Calculated properties

compound & case & functional & bulk modulus [GPa] & experiment \\
\hline
AlB2-type VB$_2$ & at 15 GPa & PET-OMAD-S (machine-learned potential) & 315 & VB2 (P6/mmm) at ambient pressure: bulk modulus = 286 GPa \\